| formula | space group | method | remark | result |
|---|---|---|---|---|
| Ir12FeCo2 | I4/m | r²SCAN | another spin order may be lower | magnetic moment 8.40 μB per formula unit |
| Mg₂Ni₃Ga₄ | Fmmm | r²SCAN | - | net magnetic moment 0.19 μB per formula unit |
| CrV₃Se₄ | P2/m | r²SCAN | - | total magnetic moment 1.00 μB per formula unit |
| Ce₇Ni₃ | P6₃mc | HSEsol | - | total spin moment per formula unit 8.13 μB |
| KCaTiCl₆ | C2/c | r²SCAN+U+rVV10 | - | total magnetic moment per formula unit 1.00 μB |
| A15 V₃Ga | - | PBEsol | doubtful | M_tot 0.49 μB per formula unit |
| MgTiN₂ | R3̄m | r²SCANh | - | magnetic moment 0.00 μB per formula unit |
| AgV2O6 | P-1 | r²SCAN | - | total magnetic moment 0.00 μB/formula unit |